DFT results

[r2SCAN+rVV10] zinc-blende ZnTe (111)B/trigonal CaCd2As2 (0001) junction: work of interfacial separation = 0.888 J/m2, minimum interfacial distance = 2.35 Å, interfacial dipole = 0.494 eV
[r2SCAN+rVV10] Pa3TeI7 (P3m1): heat of formation = -1.04 eV atom⁻¹
[DFT-HSE06] HgBeS2 (Pna21), N on S's site, site 4a at 0.11 0.16 0.6 (remark: further charges may be stable): ε(−/+) − Ev = 0.69 eV, Ec − ε(−/+) = 1.89 eV
[DFT-HSE06] monoclinic ferric arsenate: calculated min. direct gap = 4.17 eV